{"formula": "Hf18Co5Sn3Si", "sg": "Pm, #6", "xc": "PBE", "cell volume [Å³]": 530.8, "number of atoms in the cell": 27}
{"formula": "dyscrasite (Ag3Sb)", "sg": "Pmm2, #25", "xc": "PBE", "unit cell volume [Å³]": 80.54, "number of atoms in the cell": 4}
{"formula": "VSi", "sg": "P2_13, #198", "xc": "AM05", "conventional cell volume [Å³]": 103.0, "number of formula units Z": 4}
{"formula": "Al2InGa9N12", "sg": "P31m, #157", "xc": "GFN1-xTB (tight binding)", "unit cell volume (24 atoms) [Å³]": 315.1}